Computed values

Formula; Space group; Functional; Result
AuInTi6; No. 200; DFT (PBEsol); "unit cell volume (8 atoms) 133.0 Å³; volume per atom 16.62 Å³"
TiNi2Rh; P4/mmm; r2SCAN meta-GGA; unit cell volume (Z = 1) 49.32 Å³
IrNi5; Cmmm; SevenNet-0 (machine-learned potential); unit cell volume (12 atoms) 137.9 Å³
AgNVZr2; No. 123; r2SCAN meta-GGA; unit cell volume (5 atoms) 80.80 Å³
Ag2CdO4; I41/amd; r2SCAN meta-GGA; "unit cell volume (28 atoms) 402.9 Å³; volume per atom 14.39 Å³"
Al2GaSb3; No. 9; HSE06 hybrid DFT; unit cell volume (24 atoms) 701.1 Å³
B2 MgTl; Pm-3m; r2SCAN meta-GGA; unit cell volume (2 atoms) 47.83 Å³
Ca4ScSe6Y; No. 12; HSEsol; "unit cell volume 566.5 Å³; number of atoms in the cell 24"
rutile O2Sn; No. 136; HSEsol; unit cell volume (6 atoms) 70.62 Å³
InGaTe2; I222; vdW-DF-C09; "unit cell volume 473.7 Å³; number of atoms in the cell 16; volume per atom 29.61 Å³"
In2GaYN4; Pm; rSCAN; "unit cell volume 120.0 Å³; number of formula units Z 1"
Be2Ir5Zr3; No. 127; r2SCAN meta-GGA; "unit cell volume 299.2 Å³; number of formula units Z 2; volume per atom 14.96 Å³"